Simulation summary

Within optB88-vdW, CoNbMo2O10 (space group P4mm) (remark: another spin order may be lower) is found to have a total spin moment of 4.01 μB per formula unit.
Within r²SCAN+rVV10, ThSbTe (space group Immm) is found to have a total spin moment per formula unit of 0.00 μB.
Within r²SCAN+D4, Au6SeS3 (space group P2) is found to have a total magnetic moment of 0.00 μB per formula unit.
Within MS2, YFe3 (space group R-3m) is found to have a magnetic moment of 5.6 μB/formula unit.